crystal & symmetry & case & functional & remark & result \\
\hline
orthorhombic CoHoO$_3$ & - & - & r2SCAN+U & - & mean Bader basin volume V$_{Bader}$ of Ho 12.0 Å3; mean Bader basin volume V$_{Bader}$ of Co 7.1 Å3; mean Bader basin volume V$_{Bader}$ of O 10.5 Å3 \\
ordered Mg$_{0.5}$Cd$_{0.5}$O & Cm & - & DFT (r2SCAN) & signs depend on the cell's orientation & piezoelectric charge constant (d$_{11}$) -9.3 pC/N; piezoelectric charge constant (d$_{12}$) 2.8 pC/N; piezoelectric charge constant (d$_{13}$) 6.2 pC/N; piezoelectric charge constant (d$_{15}$) -5.0 pC/N; piezoelectric charge constant (d$_{24}$) 17.1 pC/N; piezoelectric charge constant (d$_{26}$) 5.0 pC/N \\
ordered Mo$_{0.5}$W$_{0.5}$Si$_2$ & Cmmm & - & PET-MAD-S 1.6 (machine-learned potential) & - & minimum optical phonon frequency ω$_{min}$ at the Γ point (imaginary modes negative) 193.5 cm-1 \\
O$_8$SrThV$_2$ & I-4 & - & r2SCAN+U & - & shear modulus μ 52 GPa; elastic modulus (E) 139 GPa \\
Al2Si2O7 & C2/m & O vacancy, site 2c at 0 0 0.5 & hybrid DFT (HSE06) & further charges may be stable; The perfect crystal gains by a distortion that a defect or a carrier set off in another calculation, so it is probably unstable at 0 K, and these numbers are for the undistorted form & (+2/0) level relative to the valence band maximum 3.93 eV; (+2/0) level's depth below the conduction band minimum 3.36 eV \\
LaMgAuZn & F-43m & - & DFT (r2SCAN) & - & interband imaginary permittivity ε″ at 0.5 eV 54; interband imaginary permittivity ε″ at 0.75 eV 36; interband imaginary permittivity ε″ at 1 eV 33; interband imaginary permittivity ε″ at 1.25 eV 43; interband imaginary permittivity ε″ at 1.5 eV 41; interband imaginary permittivity ε″ at 2 eV 12 \\
BaAuAl2Sn & I4mm & - & DFT (r2SCAN) & - & formation energy per atom -0.59 eV/atom \\
Au6Zn8In & R-3 & - & DFT (r2SCAN) & - & n(In 5p) per atom summed over filled states 2.9; E$_F$-referenced center of mass of the occupied In 5p partial DOS -3.83 eV \\